{"formula": "NaBaP3O9", "sg": "No. 19", "case": "evaluated at temperature T = 600 K", "xc": "r²SCAN", "κ_lat (b axis) [W/m·K]": 0.80, "lattice thermal conductivity along the c axis [W/m·K]": 0.77}